compound  space group  method  mean distance d_avg of the 6 nearest atoms from the Zr site [Å]
Zr4Te3Se5  Pm  r2SCAN  2.774